DFT results

* MgIn2S4 (Fd-3m), carriers: electrons: HSE smallest principal electron effective mass (HSE06) 0.40 mₑ, largest principal electron effective mass (HSE06) 0.40 mₑ, assured m*$_{DOS}$,e (HSE06) 0.69 mₑ, HSE06 Fermi surface complexity factor for electrons 2.3, assured n-type complexity factor calculated with the HSE06 hybrid functional 2.3, smallest HSE06-calculated vertical energy difference between the electron band and the next band near the CB edge 0.01 eV